Calculated properties

## schafarzikite-type MgSb<sub>2</sub>O<sub>4</sub>, oxygen vacancy (V<sub>O</sub>), Wyckoff site 8h, x = 0.13, y = 0.4, z = 0
r2SCAN with HSE06 band edges results
remark: further charges may be stable
no-phonon line energy for hole trapping by the defect in charge state +1: 1.90 eV
relaxation energy E<sub>rel</sub> (hole capture, initial charge +1): 1.54 eV
average vibrational quantum for hole capture by a center of charge +1: 27 meV
Huang–Rhys factor (lower bound) for hole capture in the +1 charge state: 57.1
classical NMP hole-capture barrier (initial charge state +1): 0.02 eV

## monoclinic In<sub>2</sub>BaO<sub>4</sub> (P2<sub>1</sub>/m), oxygen vacancy (V<sub>O</sub>), Wyckoff position 2e at (0.64, 0.25, 0.07)
r2SCAN with HSE06 band edges results
remark: further charges may be stable
no-phonon line energy for hole trapping by the defect in charge state +1: 2.62 eV
relaxation energy E<sub>rel</sub> (hole capture, initial charge +1): 0.90 eV
average vibrational quantum for hole capture by a center of charge +1: 45 meV
Huang–Rhys factor (lower bound) for hole capture in the +1 charge state: 20.2
classical NMP hole-capture barrier (initial charge state +1): 0.83 eV
emission peak energy for radiative hole capture in charge state +1: 1.73 eV

## monoclinic Ti<sub>5</sub>BaO<sub>11</sub> (P2<sub>1</sub>/c), interstitial barium (Ba<sub>i</sub>)
HSE results
no-phonon line energy for hole trapping by the defect in charge state +1: 3.69 eV
relaxation energy E<sub>rel</sub> (hole capture, initial charge +1): 1.02 eV
average vibrational quantum for hole capture by a center of charge +1: 82 meV
Huang–Rhys factor (lower bound) for hole capture in the +1 charge state: 12.4
classical NMP hole-capture barrier (initial charge state +1): 1.74 eV
emission peak energy for radiative hole capture in charge state +1: 2.67 eV

## cubic Ga<sub>8</sub>As<sub>7</sub>P (F-43m), arsenic on the gallium site (As<sub>Ga</sub>), Wyckoff position 16e at (0.13, 0.13, 0.13)
r2SCAN with HSE06 band edges results
remark: further charges may be stable
ZPL energy for electron capture by the +1 charge state: 0.75 eV
E<sub>rel</sub> (e⁻ capture at q = +1): 0.17 eV
mean energy of the phonons coupled to electron capture by a center of charge +1: 23 meV
S (Huang–Rhys, lower bound) for e⁻ capture at q = +1: 7.2
classical barrier for nonradiative electron capture in the +1 charge state: 0.52 eV
free-to-bound emission peak (radiative electron capture, initial q = +1): 0.59 eV